Q: What does r²SCAN give for Sc3Zr3TaN8 in R-3m (remark: metallic, and in good metals electrons carry most of the heat)?
A: The bulk/shear modulus ratio is 1.36, the longitudinal speed of sound is 8.20 km/s, the transverse elastic wave velocity v_t is 5.00 km/s, the Debye velocity is 5.52 km/s, the Debye temperature is 713 K and the minimum lattice thermal conductivity κ_min is 1.9 W/(m K).